Calculated properties

r2SCAN gives rhombohedral Cd3Hg2S4Se (R3m, no. 160) a unit cell volume (hexagonal axes) of 789.4 Å³ and a number of formula units Z of 3.